Within r2SCAN, MgCo2Ga (P4/mmm) is found to have a computed band gap of 0.0 eV.

CuScSnTe3 (P21/m, monoclinic) was studied in r2SCAN+rVV10, where its computed band gap equals 0.6 eV.

SrZnB2O5 (C2, monoclinic) was studied in r2SCAN, where its refractive indices for light polarised (at θ = 13° from z and φ = 0° from x) equals 1.623, its refractive indices for light polarised (at θ = 77° from z and φ = 180° from x) equals 1.725 and its refractive indices for light polarised (along b) equals 1.739.

Within r2SCAN+rVV10, CuMnOSe (P2/c, monoclinic) is found to have a largest atomic moment of 3.64 μB, a magnetisation of 0.00 T, a size of the spin polarisation at Fermi level of 0.00 % and a lead of parallel spins over the best other order of -61 meV per magnetic atom.

Sr2CaPbTe4 (P2/m, monoclinic) (+1% uniaxial strain along [001]) was studied in BEEF-vdW (remark: without LO-TO splitting), where its highest zone-center phonon frequency equals 164 cm-1.

Within r2SCAN+rVV10, CsMgAuS2 (Cmme) is found to have an elastic constant (C44) of 18.7 GPa, an elastic constant (C55) of 13.2 GPa and an elastic constant (C66) of 7.4 GPa.

Within PBEsol + spin-orbit coupling, YScZn2Sn2 (P63/mmc, hexagonal) is found to have a superconducting temperature at other mu star (0.10) of 0.00 K and a superconducting temperature at other mu star (0.16) of 0.00 K.

The (10-1) surface plane of TiVAs2 (P21/m, monoclinic) was studied in PBEsol, where its work function equals 4.5 eV.

Within r2SCAN+rVV10, K2BaCeS4 (Imma, orthorhombic) is found to have a mean Bader basin volume (K) of 22.0 Å³, a mean Bader basin volume (Ba) of 26.9 Å³, a mean Bader basin volume (Ce) of 19.2 Å³ and a mean Bader basin volume (S) of 36.1 Å³.

Within r2SCAN with HSE06 band edges, the YH2–InAs(001) interface (remark: this method failed its lab check) is found to have an electron barrier of -0.37 eV and a hole barrier of 0.62 eV.

The (101) surface plane of K2SCl4Br2 (I4/m, tetragonal) (5.7 Å film) was studied in HSEsol, where its computed smallest direct gap equals 3.091 eV.

La2NiGa2 (C2/m, monoclinic) was studied in r2SCAN, where its interband ε2 (3 eV) equals 12 and its interband ε2 (5 eV) equals 6.4.

Within HSE06 + spin-orbit coupling, conduction-band electrons in ordered Sn0.5Ge0.5O2 (Cmmm, orthorhombic) is found to have a highest power factor over relaxation time (300 K) of 2.0 ×10¹⁰ W/(m K² s), a highest power factor over relaxation time (600 K) of 5.7 ×10¹⁰ W/(m K² s) and a highest power factor over relaxation time (900 K) of 10 ×10¹⁰ W/(m K² s).

RbLa2Br6 (C2/m, monoclinic) was studied in HSE06, where its computed least direct gap equals 0.91 eV.

Y6InAl2 (Immm) was studied in r2SCAN, where its mean Bader basin volume (Y) equals 23.1 Å³, its mean Bader basin volume (In) equals 48.1 Å³ and its mean Bader basin volume (Al) equals 34.9 Å³.

LaCeBr6 (Amm2) was studied in r2SCAN+rVV10, where its electrons per atom (filled shells, Br 4p) equals 5.3 and its band centre from the valence band top (filled shells, Br 4p) equals -2.93 eV.